tetragonal Ru3PtGeSi3 in P4mm, #99 / PBEsol+DMFT / electronic heat capacity coefficient γ 7.744 mJ/(mol K²)
rhombohedral Al3NiS6 in R-3, #148, on the lattice of V3NiS6 / PBEsol+DMFT / electronic heat capacity coefficient γ 16.73 mJ/(mol K²)
Mo2Ir3Co3 in Pm / PBEsol+DMFT / electronic heat capacity coefficient γ 29.600 mJ/(mol K²)
ScTiP in P4/nmm / PBEsol+DMFT / electronic heat capacity coefficient γ 9.288 mJ/(mol K²)